Cs2ThMo3O12 in Pnnm, no. 58 was studied in r²SCAN, where its n(Cs 5p) per atom summed over filled states equals 6.0, its occupied Cs 5p band center relative to the valence band maximum equals -5.43 eV, its n(Th 6d) per atom summed over filled states equals 1.3, its occupied Th 6d band center relative to the valence band maximum equals -3.02 eV, its n(Th 5f) per atom summed over filled states equals 0.6 and its occupied Th 5f band center relative to the valence band maximum equals -1.80 eV.

Interstitial O in 2H-CuScO2 in P63/mmc was studied in r2SCAN with HSE06 band edges, where its unpaired electron number in the q = +1 state equals 1, its unpaired electron number in the q = 0 state equals 2, its unpaired electron number in the q = -1 state equals 1 and its unpaired electron number in the q = -2 state equals 0.00.

Within r²SCAN, Li3Sc(BO3)2 in P2_1/c, no. 14 is found to have an electron effective mass at 3° from the c axis of 1.6 m_e, an electron effective mass along [010] of 2.5 m_e and a conduction-band effective mass 3° off the bc-plane normal of 4.7 m_e.

Within r²SCAN, PrPtSi in I4_1md, no. 109 is found to have a total DOS at the Fermi energy calculated with SOC of 0.65 per eV per atom.